Calculations on aluminum telluride (Al₂Te₅) (space group C2/m) with r2SCAN+rVV10 shifted to the HSE06 gap yield a computed energy difference ΔE (absorption onset minus band gap) of 0.45 eV, a lowest photon energy with direct absorption coefficient α_dir ≥ 10 μm⁻¹ of 2.11 eV and a η_max of an ideal 0.5 μm thick solar cell (direct transitions only) of 18.1 %.